First-principles data

Task: estimate the r²SCAN result for tetragonal CdNpMoO6 in P4_2nm.
Answer: computed Eg 0.7 eV

Q: What does r²SCAN give for tetragonal LuPaO4 in P4/mmm?
A: The computed Eg is 2.5 eV.

Q: What does HSE give for a random alloy of SrW0.35Mo0.65O4 in I41/a?
A: The computed Eg is 5.3 eV.

Task: estimate the HSE result for orthorhombic CdPdRh2O6 in Cmmm.
Answer: computed Eg 0.0 eV